Calculated properties

SrLa2Ta2N6 [I4/mmm, No. 139]
functional: GW (G0W0@r²SCAN)
Z_VBM: 0.74
quasiparticle renormalization factor Z at the CBM: 0.79